First-principles data

compound & symmetry & case & method & remark & result \\
\hline
AgCu3O2 & R-3m & N on O's site & r²SCAN with HSE06 band edges & further charges may be stable & no. of unpaired electrons for defect charge 0 1; no. of unpaired electrons for defect charge -1 0.00 \\
protactinium neptunium oxide (PaNpO$_{6}$) & I4/mmm, tetragonal & - & r²SCAN shifted to the HSE06 gap + spin-orbit coupling & - & calculated optical absorption onset relative to E$_{g}$ 0.59 eV; absorption threshold for vertical transitions at α = 10 μm⁻¹ 4.15 eV; α at 589 nm (direct transitions only) 0.00 per μm; ideal solar cell efficiency for a 0.5 μm thick absorber with direct absorption only 7.3 % \\
rubidium copper gold carbide (Rb$_{2}$CuAuC$_{4}$) & Pmmm, orthorhombic & - & evGW@r²SCAN & - & calculated E$_{g}$^dir 3.858 eV \\
Cs6AtBr5 & C2/m & - & r²SCAN+rVV10 & - & volume 49.1 Å³/atom \\
manganese tin oxide (Mn$_{5}$SnO$_{8}$) & I$\bar{4}$m2, tetragonal & - & r²SCAN+U & - & volume 11.9 Å³/atom \\
SrGaGeH & P3m1 & - & r²SCAN & - & K$_{0}$ 53 GPa \\
Cl$_{4}$I$_{2}$PaTl$_{2}$ & C2/m, monoclinic & - & r²SCAN+rVV10 & - & mean Tl on-site force constant 17 N/m; mean Pa on-site force constant 224 N/m; mean I on-site force constant 44 N/m; mean Cl on-site force constant 60 N/m \\
lutetium titanium oxide (Lu$_{2}$TiO$_{5}$) & Cmcm, orthorhombic & (001) surface plane, 5.1 Å thick film & HSE & - & surface electron affinity 1.31 eV \\
gold gallium telluride (AuGaTe) & P$\bar{3}$m1, trigonal & - & r²SCAN & - & E$_{f}$ -0.13 eV/atom \\
Na$_{4}$O$_{9}$Si$_{3}$Sr & R32, rhombohedral & - & r²SCAN & - & volume 12.9 Å³/atom \\
copper cobalt manganese oxide (CuCoMnO$_{4}$) & P4$_{1}$22, tetragonal & - & r²SCAN+U & One compound that might be among its lowest competing phases, Cu2Co3MnO8 (structure by analogy, space group P4_332, with 56 atoms in its primitive cell), went uncalculated, so the energy above the hull may be too low & formation energy relative to the convex hull 39 meV per atom \\
CeCl4H2Y & P-6m2 & - & HSE & - & calculated direct band gap 4.16 eV \\